{"formula": "CuBiAg2F8", "sg": "P-1, No. 2", "xc": "r²SCAN", "remark": "has imaginary modes; may be too low, without LO-TO splitting", "upper limit of the phonon spectrum [1/cm]": 525}
{"formula": "Ta2HfScBa4O12 (0001)", "sg": "R-3m, No. 166", "xc": "r²SCAN", "surface energy [J/m²]": 1.3}
{"formula": "MoTa5", "sg": "C2/m, No. 12", "xc": "r²SCAN", "elastic tensor component C46 [GPa]": -3.7}
{"formula": "ordered Cs1.5Rb0.5TeO3", "sg": "P-3m1, No. 164", "xc": "r2SCAN+rVV10", "mean net atomic charge of Cs from Bader analysis [e]": 0.85, "mean net atomic charge of Rb from Bader analysis [e]": 0.88, "mean net atomic charge of Te from Bader analysis [e]": 2.10, "mean net atomic charge of O from Bader analysis [e]": -1.27}
{"formula": "Sn2Pd5Y2", "sg": "P4/mmm, No. 123", "xc": "r²SCAN", "DOS at the Fermi level [per eV per atom]": 0.38}
{"formula": "SrCuSb", "sg": "P63/mmc", "case": "(10-12) surface, ending in CuSb over 2 Sr", "xc": "r2SCAN+rVV10", "mean tensile surface stress (τ11 + τ22)/2 [N/m]": 0.1}
{"formula": "Zn2PdNiAs2", "sg": "P-4m2, No. 115", "case": "+1.5% uniaxial strain along [100]", "xc": "HSE", "calculated electronic band gap [eV]": 0.0}
{"formula": "polar orthorhombic HfO2", "sg": "Pca2_1, No. 29", "case": "v_O–Ti_Hf", "xc": "HSE", "binding energy Eb for Ti_Hf⁰ + v_O²⁺ -> (Ti_Hf-v_O)²⁺ (positive = bound) [eV]": 0.68, "binding energy Eb for Ti_Hf⁻ + v_O²⁺ -> (Ti_Hf-v_O)⁺ (positive = bound) [eV]": 1.02, "binding energy Eb for Ti_Hf⁻ + v_O⁰ -> (Ti_Hf-v_O)⁻ (positive = bound) [eV]": 0.20, "binding energy Eb for Ti_Hf²⁻ + v_O⁰ -> (Ti_Hf-v_O)²⁻ (positive = bound) [eV]": 0.24, "binding energy Eb for Ti_Hf²⁻ + v_O²⁻ -> (Ti_Hf-v_O)⁴⁻ (positive = bound) [eV]": -0.10}
{"formula": "IrMg2", "sg": "I4/mcm, No. 140", "xc": "r²SCAN", "total DOS at the Fermi energy calculated with SOC [per eV per atom]": 0.54, "binding energy per atom relative to free atoms (SOC included) [eV atom⁻¹]": 3.60}
{"formula": "Zn2AgLa", "sg": "Pnma, No. 62", "xc": "r²SCAN", "atomic volume [Å³/atom]": 21}
{"formula": "PaKCsCl6", "sg": "P-31c, No. 163", "xc": "r2SCAN+rVV10", "magnitude of the Pa spin magnetic moment with spin-orbit coupling [μB]": 0.85, "total spin moment M_spin with spin–orbit coupling (SOC) [μB per formula unit]": 0.93}
{"formula": "V6AgO15", "sg": "Cm, No. 8", "xc": "r2SCAN+U", "modulus of rigidity [GPa]": 43.2, "elastic modulus [GPa]": 112, "Poisson's coefficient ν": 0.29, "D_calc [g/cm3]": 4.17, "bulk modulus of elasticity [GPa]": 78.6, "AU": 1.2}